r2SCAN+U predicts that MnNb3P6O24 (space group P1) has a hole mass (at 12° from [101]) of 4.2 m_e and a hole mass (at 12° from [110]) of 5.2 m_e. DFT (r2SCAN) predicts that In5TlS7 (space group P2_1/m) has a hole mass (at 7° from the normal to the ab plane) of 0.47 m_e, a hole mass (along b) of 0.49 m_e and a hole mass (at 7° from a) of 1.3 m_e.